* ZnSnF4 [#2]: r²SCAN shifted to the HSE06 gap direct absorption onset at α = 1 μm⁻¹ 4.79 eV, calculated absorption onset relative to the band gap 0.52 eV, direct absorption onset at α = 10 μm⁻¹ 5.03 eV, linear absorption coefficient (direct transitions, 589 nm) 0.00 per μm, ideal PCE at 0.5 μm absorber thickness (direct transitions only) 0.0 %
* Li3MnFe2(BO3)3 [#1]: r²SCAN+U shifted to the HSE06 gap direct absorption onset at α = 1 μm⁻¹ 4.17 eV, calculated absorption onset relative to the band gap 0.64 eV, direct absorption onset at α = 10 μm⁻¹ 5.90 eV, linear absorption coefficient (direct transitions, 589 nm) 0.00 per μm, ideal PCE at 0.5 μm absorber thickness (direct transitions only) 0.1 %
* Rb2(NH3)2C2 [#12]: r²SCAN shifted to the HSE06 gap direct absorption onset at α = 1 μm⁻¹ 5.56 eV, calculated absorption onset relative to the band gap 0.35 eV, direct absorption onset at α = 10 μm⁻¹ 6.07 eV, linear absorption coefficient (direct transitions, 589 nm) 0.00 per μm, ideal PCE at 0.5 μm absorber thickness (direct transitions only) 0.0 %
* Rb3Tl2InCl6 [#12]: r²SCAN+rVV10 shifted to the HSE06 gap direct absorption onset at α = 1 μm⁻¹ 4.17 eV, calculated absorption onset relative to the band gap 0.40 eV, direct absorption onset at α = 10 μm⁻¹ 4.54 eV, linear absorption coefficient (direct transitions, 589 nm) 0.00 per μm, ideal PCE at 0.5 μm absorber thickness (direct transitions only) 0.0 %